First-principles data

formula	space group	system	theory	result
Ti$_2$PbO$_6$	C2/m	-	r2SCAN meta-GGA	incompressibility 160 GPa
Ga$_2$Y$_3$Si$_2$	C2/m	-	r2SCAN meta-GGA	density of states at the Fermi level 0.47 per eV per atom
beta-Pd$_3$Mg (110)	-	outermost layer half a plane of Pd, subsurface MgPd	r2SCAN meta-GGA	E$_{vac}$ − E$_F$ 4.47 eV
Zn$_2$AgMo	P4/mmm	-	r2SCAN meta-GGA	volume per atom 15.0 Å³/atom
K2Mn3I8	C2/m	-	r2SCAN+U+rVV10	energy above the convex hull 40 meV per atom; theoretical density 4.13 g/cm^3; ΔE$_f$ with SOC -1.052 eV atom⁻¹
Ga3AlN4	Cm	electrons	HSE06 with spin–orbit coupling	largest ratio of power factor to scattering time at room temperature 2.0 ×10¹⁰ W/(m K² s); largest ratio of power factor to scattering time at 600 K 5.5 ×10¹⁰ W/(m K² s); largest ratio of power factor to scattering time at 900 K 9.8 ×10¹⁰ W/(m K² s)
W2SeS3	Pm	S vacancy, site 1b at 0.33 0.5 0.24	r2SCAN+rVV10 with HSE06 band edges	zero-phonon line energy E$_{ZPL}$ for capture of a hole by the defect with charge -1 1.02 eV; relaxation energy for hole capture in charge state -1 0.10 eV; average phonon energy for hole capture in charge state -1 20 meV; lower bound to the Huang-Rhys S factor for hole capture at a centre in charge state -1 4.9; ΔE$_b$ (classical, nonradiative hole capture, q = -1) 2.16 eV; luminescence peak if a centre of charge -1 captures a hole radiatively 0.92 eV
CaLa3Rh2	C2/m	-	r2SCAN meta-GGA	ρ × λ (worst axis) 34.4 ×10⁻¹⁶ Ω m²; transport spin polarization 24 %